| Compound | Space group | Functional | Result | lab value |
|---|---|---|---|---|
| TlCo2SnCl8 | R-3 | r2SCAN+U+rVV10 | energy above hull (E_hull) 130 meV per atom; crystallographic density Dx 3.93 g/cm^3; formation energy with SOC -0.987 eV/atom | - |
| PbTlCsF₄ | I4mm | r²SCAN | energy above hull (E_hull) 70 meV per atom; E_coh per atom 3.70 eV/atom; crystallographic density Dx 6.24 g/cm^3; formation energy with SOC -2.325 eV/atom | - |
| Ag2TcF6 | P42/mnm | r²SCAN | energy above hull (E_hull) 0.0 meV per atom; E_coh per atom 3.84 eV/atom; crystallographic density Dx 4.95 g/cm^3 | - |
| ThCl₄ | I4₁/a | r2SCAN+rVV10 | energy above hull (E_hull) 0.0 meV per atom; E_coh per atom 4.91 eV/atom; crystallographic density Dx 4.71 g/cm^3; formation energy with SOC -2.588 eV/atom | density = 4.64 g/cm³ (tetragonal), formation enthalpy = -1186.8 kJ/mol (tetragonal, 298 K); ThCl4 (I41/amd): cohesive energy = 4.75 eV per atom (heats of formation) |
| SnTlKF₆ | P-31c | r²SCAN | energy above hull (E_hull) 31 meV per atom; E_coh per atom 3.97 eV/atom; crystallographic density Dx 4.56 g/cm^3; formation energy with SOC -2.670 eV/atom | - |
| FeSbO4 | I-4m2 | r2SCAN+U | energy above hull (E_hull) 48 meV per atom; crystallographic density Dx 5.39 g/cm^3; formation energy with SOC -1.639 eV/atom | FeSbO4 (rutile, P42/mnm): density = 6 g/cm³ (powder) |
| Cu₂Ba₄O₇ | P2₁/c | r²SCAN | energy above hull (E_hull) 0.0 meV per atom; E_coh per atom 4.87 eV/atom; crystallographic density Dx 6.28 g/cm^3 | - |
| Cs2CaAt2Cl2 | I4/mmm | r2SCAN+rVV10 | energy above hull (E_hull) 0.0 meV per atom; crystallographic density Dx 4.63 g/cm^3; formation energy with SOC -2.076 eV/atom | - |
| U₂ScRb₃Se₆ | C2/m | r2SCAN+rVV10 | energy above hull (E_hull) 11 meV per atom; E_coh per atom 4.60 eV/atom; crystallographic density Dx 5.69 g/cm^3 | - |
| BiBS₃O₁₂ | C2/c | r²SCAN | energy above hull (E_hull) 0.0 meV per atom; E_coh per atom 4.58 eV/atom; crystallographic density Dx 3.84 g/cm^3; formation energy with SOC -1.516 eV/atom | - |
| CeMnPuO6 | P42nm | r2SCAN+U | energy above hull (E_hull) 192 meV per atom; crystallographic density Dx 7.10 g/cm^3 | - |
| Mg2Te3O8 | C2/c | r²SCAN | energy above hull (E_hull) 0.0 meV per atom; E_coh per atom 4.28 eV/atom; crystallographic density Dx 4.89 g/cm^3; formation energy with SOC -1.729 eV/atom | - |
| AcLaNa₂Te₄ | P2/m | r2SCAN+rVV10 | energy above hull (E_hull) 3 meV per atom; E_coh per atom 4.19 eV/atom; crystallographic density Dx 5.43 g/cm^3; formation energy with SOC -1.639 eV/atom | - |
| Gd7LuO12 | I212121 | r²SCAN | energy above hull (E_hull) 4 meV per atom; E_coh per atom 7.06 eV/atom; crystallographic density Dx 7.86 g/cm^3 | - |
| Co₂RbCs₂F₇ | Imm2 | r2SCAN+U | energy above hull (E_hull) 3 meV per atom; crystallographic density Dx 4.96 g/cm^3 | - |
| AgAcOSe | P4/nmm | r²SCAN | energy above hull (E_hull) 0.0 meV per atom; E_coh per atom 5.16 eV/atom; crystallographic density Dx 8.34 g/cm^3; formation energy with SOC -2.213 eV/atom | - |